We ran DFT (r2SCAN) on Y2Al2Sn [P4/mbm, #127] and found that its reflectance at a wavelength of 450 nm is 52 %, its reflectance at a wavelength of 550 nm is 55 %, its reflectance at a wavelength of 633 nm is 57 % and its reflectance at a wavelength of 650 nm is 56 %.
When ZrTaGa [Fmmm, #69] is calculated with DFT (r2SCAN), the reflectance at a wavelength of 450 nm is 51 %, the reflectance at a wavelength of 550 nm is 50 %, the reflectance at a wavelength of 633 nm is 53 % and the reflectance at a wavelength of 650 nm is 53 %.
We ran DFT (r2SCAN) on PdPt2Ga2 [R-3m, #166] and found that its reflectance at a wavelength of 450 nm is 40 %, its reflectance at a wavelength of 550 nm is 57 %, its reflectance at a wavelength of 633 nm is 63 % and its reflectance at a wavelength of 650 nm is 64 %.
We ran DFT (r2SCAN) on La2ScPd4Ga3 [P-4m2, #115] and found that its reflectance at a wavelength of 450 nm is 42 %, its reflectance at a wavelength of 550 nm is 54 %, its reflectance at a wavelength of 633 nm is 54 % and its reflectance at a wavelength of 650 nm is 54 %.
When Y2IrGa2 [C2/m, #12] is calculated with DFT (r2SCAN), the reflectance at a wavelength of 450 nm is 44 %, the reflectance at a wavelength of 550 nm is 47 %, the reflectance at a wavelength of 633 nm is 49 % and the reflectance at a wavelength of 650 nm is 50 %.
When Mg7Sn [P-6m2, #187] is calculated with DFT (r2SCAN), the reflectance at a wavelength of 450 nm is 86 %, the reflectance at a wavelength of 550 nm is 86 %, the reflectance at a wavelength of 633 nm is 86 % and the reflectance at a wavelength of 650 nm is 86 %.
When Sc3Zr [P-6m2] is calculated with DFT (r2SCAN), the reflectance at a wavelength of 450 nm is 59 %, the reflectance at a wavelength of 550 nm is 55 %, the reflectance at a wavelength of 633 nm is 55 % and the reflectance at a wavelength of 650 nm is 54 %.
When Sr2Ag3Zn5 [Ibam, #72] is calculated with DFT (r2SCAN), the reflectance at a wavelength of 450 nm is 73 %, the reflectance at a wavelength of 550 nm is 78 %, the reflectance at a wavelength of 633 nm is 78 % and the reflectance at a wavelength of 650 nm is 78 %.
When Ti2TaNbC4 [P2/m, #10] is calculated with DFT (r2SCAN), the reflectance at a wavelength of 450 nm is 41 %, the reflectance at a wavelength of 550 nm is 33 %, the reflectance at a wavelength of 633 nm is 32 % and the reflectance at a wavelength of 650 nm is 32 %.
We ran DFT (r2SCAN) on Ag7Zn2GaSn2 [Cmmm, #65] and found that its reflectance at a wavelength of 450 nm is 67 %, its reflectance at a wavelength of 550 nm is 76 %, its reflectance at a wavelength of 633 nm is 79 % and its reflectance at a wavelength of 650 nm is 79 %.
We ran r2SCAN+rVV10 on HfInBi2 [R-3m, #166] and found that its reflectance at a wavelength of 450 nm is 63 %, its reflectance at a wavelength of 550 nm is 63 %, its reflectance at a wavelength of 633 nm is 63 % and its reflectance at a wavelength of 650 nm is 63 %.
When ScIrIn2 [Cmcm, #63] is calculated with DFT (r2SCAN), the reflectance at a wavelength of 450 nm is 53 %, the reflectance at a wavelength of 550 nm is 51 %, the reflectance at a wavelength of 633 nm is 52 % and the reflectance at a wavelength of 650 nm is 52 %.
We ran DFT (r2SCAN) on Ir2PtZn4 [Cmmm, #65] and found that its reflectance at a wavelength of 450 nm is 45 %, its reflectance at a wavelength of 550 nm is 52 %, its reflectance at a wavelength of 633 nm is 55 % and its reflectance at a wavelength of 650 nm is 56 %.
We ran DFT (r2SCAN) on Sr2ZrIrO6 [I4/m] and found that its reflectance at a wavelength of 450 nm is 17 %, its reflectance at a wavelength of 550 nm is 15 %, its reflectance at a wavelength of 633 nm is 12 % and its reflectance at a wavelength of 650 nm is 12 %.
When NbRuTe [R-3m, #166] is calculated with r2SCAN+rVV10, the reflectance at a wavelength of 450 nm is 48 %, the reflectance at a wavelength of 550 nm is 45 %, the reflectance at a wavelength of 633 nm is 44 % and the reflectance at a wavelength of 650 nm is 44 %.
When Bi3TeS2 [P-3m1, #164] is calculated with r2SCAN+rVV10, the reflectance at a wavelength of 450 nm is 60 %, the reflectance at a wavelength of 550 nm is 49 %, the reflectance at a wavelength of 633 nm is 48 % and the reflectance at a wavelength of 650 nm is 48 %.
We ran DFT (r2SCAN) on LuCd2 [P6/mmm, #191] and found that its reflectance at a wavelength of 450 nm is 48 %, its reflectance at a wavelength of 550 nm is 50 %, its reflectance at a wavelength of 633 nm is 61 % and its reflectance at a wavelength of 650 nm is 62 %.
We ran r2SCAN+rVV10 on Sr4AuSb2 [R-3m, #166] and found that its reflectance at a wavelength of 450 nm is 45 %, its reflectance at a wavelength of 550 nm is 31 %, its reflectance at a wavelength of 633 nm is 32 % and its reflectance at a wavelength of 650 nm is 33 %.
When La3Zn4In7 [C2/m, #12] is calculated with DFT (r2SCAN), the reflectance at a wavelength of 450 nm is 59 %, the reflectance at a wavelength of 550 nm is 60 %, the reflectance at a wavelength of 633 nm is 63 % and the reflectance at a wavelength of 650 nm is 63 %.
We ran DFT (r2SCAN) on ZrIr7 [Fm-3m] and found that its reflectance at a wavelength of 450 nm is 59 %, its reflectance at a wavelength of 550 nm is 69 %, its reflectance at a wavelength of 633 nm is 69 % and its reflectance at a wavelength of 650 nm is 69 %.
When WFe2Pt [P4/mmm] is calculated with DFT (r2SCAN), the reflectance at a wavelength of 450 nm is 58 %, the reflectance at a wavelength of 550 nm is 58 %, the reflectance at a wavelength of 633 nm is 62 % and the reflectance at a wavelength of 650 nm is 63 %.
We ran DFT (r2SCAN) on Cu5GaSi [Cmcm, #63] and found that its reflectance at a wavelength of 450 nm is 60 %, its reflectance at a wavelength of 550 nm is 60 %, its reflectance at a wavelength of 633 nm is 67 % and its reflectance at a wavelength of 650 nm is 68 %.
We ran DFT (r2SCAN) on Ba2Ir2In3Sn [Cm] and found that its reflectance at a wavelength of 450 nm is 44 %, its reflectance at a wavelength of 550 nm is 46 %, its reflectance at a wavelength of 633 nm is 52 % and its reflectance at a wavelength of 650 nm is 53 %.
When L21 Co2CrIn is calculated with DFT (r2SCAN), the reflectance at a wavelength of 450 nm is 48 %, the reflectance at a wavelength of 550 nm is 50 %, the reflectance at a wavelength of 633 nm is 50 % and the reflectance at a wavelength of 650 nm is 50 %.
When La4Sn [Imma, #74] is calculated with DFT (r2SCAN), the reflectance at a wavelength of 450 nm is 57 %, the reflectance at a wavelength of 550 nm is 61 %, the reflectance at a wavelength of 633 nm is 63 % and the reflectance at a wavelength of 650 nm is 63 %.
We ran DFT (r2SCAN) on Zr2InB2 [Cmmm, #65] and found that its reflectance at a wavelength of 450 nm is 52 %, its reflectance at a wavelength of 550 nm is 53 %, its reflectance at a wavelength of 633 nm is 52 % and its reflectance at a wavelength of 650 nm is 52 %.
We ran DFT (r2SCAN) on Fe2RuGe [F-43m, #216] and found that its reflectance at a wavelength of 450 nm is 46 %, its reflectance at a wavelength of 550 nm is 60 %, its reflectance at a wavelength of 633 nm is 66 % and its reflectance at a wavelength of 650 nm is 65 %.
When Ni2IrPdAl4 [R-3m, #166] is calculated with DFT (r2SCAN), the reflectance at a wavelength of 450 nm is 36 %, the reflectance at a wavelength of 550 nm is 40 %, the reflectance at a wavelength of 633 nm is 57 % and the reflectance at a wavelength of 650 nm is 61 %.
We ran DFT (r2SCAN) on CrIrPd2 [P4/mmm, #123] and found that its reflectance at a wavelength of 450 nm is 62 %, its reflectance at a wavelength of 550 nm is 64 %, its reflectance at a wavelength of 633 nm is 72 % and its reflectance at a wavelength of 650 nm is 73 %.
When BaPtSi [P2_1/c, #14] is calculated with DFT (r2SCAN), the reflectance at a wavelength of 450 nm is 33 %, the reflectance at a wavelength of 550 nm is 40 %, the reflectance at a wavelength of 633 nm is 46 % and the reflectance at a wavelength of 650 nm is 46 %.
We ran DFT (r2SCAN) on LaZrAu2Ga2 [P-6m2] and found that its reflectance at a wavelength of 450 nm is 48 %, its reflectance at a wavelength of 550 nm is 50 %, its reflectance at a wavelength of 633 nm is 47 % and its reflectance at a wavelength of 650 nm is 47 %.
We ran DFT (r2SCAN) on Sr2PtAu3 [Pmm2, #25] and found that its reflectance at a wavelength of 450 nm is 39 %, its reflectance at a wavelength of 550 nm is 38 %, its reflectance at a wavelength of 633 nm is 39 % and its reflectance at a wavelength of 650 nm is 39 %.